Simulation summary

Within DFT-r2SCAN, TiTa2O7 (Ima2) is found to have a unit cell volume of 462.0 Å³, a number of formula units Z of 4 and a volume per atom of 11.55 Å³.
CaO2Zn (Cmcm) was studied in DFT-PBEsol, where its unit-cell volume (Z = 4) equals 195.2 Å³.
BeHg3Te3S (R3m) was studied in SevenNet-0 (machine-learned potential), where its unit cell volume (hexagonal axes) equals 732.7 Å³, its number of atoms in the cell equals 24 and its volume per atom equals 30.53 Å³.
Bi2Ca3Li4Sn (I4mm) was studied in r²SCAN+rVV10, where its cell volume equals 490.0 Å³, its number of atoms in the cell equals 20 and its volume per atom equals 24.50 Å³.
CdNiOS (P4/nmm) was studied in DFT-r2SCAN, where its unit cell volume equals 122.8 Å³ and its number of formula units Z equals 2.
IrH7F12 (C2/m) was studied in r²SCAN+rVV10, where its unit cell volume equals 391.6 Å³, its number of formula units Z equals 2 and its volume per atom equals 9.790 Å³.
AlC4Ti3 (Immm) was studied in DFT-r2SCAN, where its unit cell volume (16 atoms) equals 158.2 Å³.
CoNi3Pt2Si6 (P4mm) was studied in DFT-r2SCAN, where its volume of the unit cell equals 150.0 Å³ and its number of atoms in the cell equals 12.